compound  symmetry  functional  result
Y-Cu-Au compound Y2CuAu3  P4mm  DFT-r2SCAN  width of hyperbolic range 0.00 eV; mean interband ε2 from 800 to 2500 nm 13
CuBiP2Te6  R-3  r²SCAN+rVV10  bulk modulus 26 GPa
P-3m1 Ge2Sb2Te5(0001) on Fm-3m ZrO2(111)  -  r²SCAN+rVV10 with HSE06 band edges  valence offset (film less substrate) 3.23 eV; conduction offset (film less substrate) -1.43 eV
Y-Ni-Ag compound Y2NiAg  P4/mmm  DFT-r2SCAN  interband ε2 (3 eV) 6.3; interband ε2 (5 eV) 7.7